Calculated properties

Within DFT-HSE06, SnAlSe (P4/nmm) is found to have a unit cell volume of 143.5 Å³ and a number of atoms in the cell of 6.
Within DFT-HSE06, BaSn4O9 (P321) is found to have a unit cell volume (Z = 3) of 676.2 Å³ and a volume per atom of 16.10 Å³.
Within r2SCAN+rVV10, AgGa3As2Se2 (P-4m2) is found to have a unit cell volume of 188.2 Å³ and a number of atoms in the cell of 8.
Within PET-MAD-S 1.6 (machine-learned potential), In₄PAs₃ (Fmm2) is found to have a unit cell volume of 887.0 Å³ and a number of atoms in the cell of 32.
PtSiS (Pca2₁) was studied in DFT-r2SCAN, where its unit cell volume (12 atoms) equals 196.1 Å³.
TaNbAsP (Pmm2) was studied in vdW-DF3-opt1, where its unit cell volume (8 atoms) equals 132.2 Å³.
Within DFT-r2SCAN, PtAu4 (I4/m) is found to have a unit cell volume (Z = 2) of 170.1 Å³.
Within MACE-MPA-0 (machine-learned potential), NbZrHf₂O₈ (Pmm2) is found to have a unit cell volume of 135.5 Å³, a number of atoms in the cell of 12 and a volume per atom of 11.30 Å³.